Computed values

rVV10 run on WZrS2Te2 (P-6m2) finished: conventional cell volume (6 atoms) = 147.1 Å³
r2SCAN+rVV10 run on CsTi18Ru2Bi8O (P-3m1) finished: cell volume (30 atoms) = 630.6 Å³